Simulation summary

Q: What does r2SCAN give for CuMn5Se8 (space group F-43m)?
A: The bulk modulus is 68 GPa.

Q: What does r2SCAN+rVV10 give for Zn2InSbN4 (space group Pmn2_1)?
A: The bulk modulus is 153 GPa.

Q: What does r2SCAN+rVV10 give for Na2TiS3 (space group C2/m)?
A: The bulk modulus is 52 GPa.

Task: estimate the PBEsol result for Sr2AgZn (space group P4/mmm).
Answer: bulk modulus 30 GPa

Q: What does r2SCAN+U give for CrGeSbO6 (space group P42nm)?
A: The bulk modulus is 233 GPa.

Task: estimate the PBEsol result for Ca2SbH (space group P4/nmm).
Answer: bulk modulus 45 GPa

Q: What does PET-OMat-S (machine-learned potential) give for Ag12Ga3Sn (space group P4/mmm)?
A: The bulk modulus is 78 GPa.

Q: What does r2SCAN+rVV10 give for Zn5TeSe4 (space group I-4)?
A: The bulk modulus is 64 GPa.